DFT results

Q: What does HSE06 + SOC give for monoclinic Be₂Sn₂As₃P (C2)?
A: The intrinsic electrical conductivity in the most conductive direction divided by the relaxation time at 600 K is 2.8e-05 ×10¹⁸ per Ω m s, the intrinsic electrical conductivity in the most conductive direction divided by the relaxation time at 900 K is 0.0035 ×10¹⁸ per Ω m s, the undoped σ/τ along the second-best conducting axis at 600 K is 2.6e-05 ×10¹⁸ per Ω m s, the undoped σ/τ along the second-best conducting axis at 900 K is 0.0033 ×10¹⁸ per Ω m s, the undoped electrical conductivity over relaxation time along the third principal axis at 600 K is 1e-05 ×10¹⁸ per Ω m s and the undoped electrical conductivity over relaxation time along the third principal axis at 900 K is 0.0014 ×10¹⁸ per Ω m s.

Task: estimate the r2SCAN + SOC result for orthorhombic SrCaSn (Pnma) (remark: The undoped crystal's own electrons and holes change the coefficient by 10 μV/K or more up to 10¹⁸ per cm³ at 600 K and up to 10¹⁹ at 900 K, and the second set's often at heavier doping and lower temperature too. Those values, of which some even have their sign reversed, hang on the gap, and on giving electrons and holes the same relaxation time. r2SCAN usually makes a gap too narrow. HSE06 gives these bands a gap of 0.64 eV).
Answer: σ/τ (undoped, 300 K) 3.8e-05 ×10¹⁸ per Ω m s, σ/τ (undoped, 600 K) 0.023 ×10¹⁸ per Ω m s and σ/τ (undoped, 900 K) 0.26 ×10¹⁸ per Ω m s